Computed values

Compound	Symmetry	Theory	Result
wurtzite aluminium arsenide	-	PBE+D3(BJ)	unit-cell volume (Z = 2) 91.09 Å³
LaIn3	No. 221	revTPSS	cell volume (Z = 1) 103.9 Å³
CdHgTe2	No. 122	DFT-PBEsol	unit cell volume 550.7 Å³; number of formula units Z 4
BaMg(CO3)2 (barium magnesium carbonate)	No. 167	r²SCAN+rVV10	unit-cell volume (hexagonal axes, 60 atoms) 720.0 Å³
Nd3Ni2CuGa3	No. 189	DFT-PBE	cell volume V 176.8 Å³; number of atoms in the cell 9; volume per atom 19.65 Å³
TiVMnCo	P4mm	DFT-PBE	unit-cell volume 50.08 Å³; number of formula units Z 1
W2Ta2Ge3Si5	Pm	SCAN	cell volume V (12 atoms) 172.4 Å³
Zn7S5Se2	R3m	DFT-PBEsol	cell volume V (hexagonal axes) 845.0 Å³; number of formula units Z 3
ZrAuSn	No. 62	DFT-r2SCAN	unit cell volume 249.0 Å³; number of atoms in the cell 12
Ta3MoS8	No. 40	r²SCAN+rVV10	cell volume (96 atoms) 1867 Å³
CoGa2	No. 139	DFT-r2SCAN	unit cell volume 177.1 Å³; number of atoms in the cell 12
Ag2ZnSnS4	I-4	DFT-HSE06	cell volume V 372.7 Å³; number of atoms in the cell 16